DFT results

Pt8Mg in I4/mmm, no. 139; DFT-r2SCAN; volume of the unit cell (Z = 2) 273.8 Å³
TmPO4 in I41/amd; r2SCAN, at 300 K with vibrations; unit cell volume 277.4 Å³; number of formula units Z 4
Na2CsSb in R-3m, no. 166; DFT-r2SCAN; unit cell volume (hexagonal axes) 468.1 Å³; number of atoms in the cell 12
Sb3AsTe2 in P-3m1, no. 164; r2SCAN+D4; unit cell volume (Z = 6) 1090 Å³
SnSiS2Se2 in P2/m; rev-vdW-DF2; volume of the conventional unit cell (6 atoms) 138.3 Å³; volume per atom 23.05 Å³
CaZn2Al2 in P4/mmm; MACE-MPA-0 (machine-learned potential); cell volume V (Z = 1) 96.98 Å³
ZrHgCu2S2Te2 in C2, no. 5; DFT-r2SCAN; volume of the conventional unit cell (16 atoms) 407.5 Å³
MgTaCu2 in P4/mmm; DFT-PBEsol; unit cell volume (4 atoms) 58.70 Å³
WN in P63mc, no. 186; PET-OMAD-S (machine-learned potential); volume of the unit cell 45.97 Å³; number of formula units Z 2; volume per atom 11.49 Å³
LiSi2N3 in Cc, no. 9; DFT-r2SCAN; unit cell volume 227.0 Å³; number of atoms in the cell 24
Co2PtNi5 in P4/mmm; SevenNet-l3i5 (machine-learned potential); conventional cell volume 91.83 Å³; number of atoms in the cell 8; volume per atom 11.48 Å³
FeZn2O4 in C2/c, no. 15; r2SCAN+U; unit-cell volume (Z = 4) 296.8 Å³; volume per atom 10.60 Å³